With r²SCAN, we obtain for Nb3CuAu2Zn6 (Cmmm) a mean distance from Au to its 12 nearest neighbours of 2.758 Å.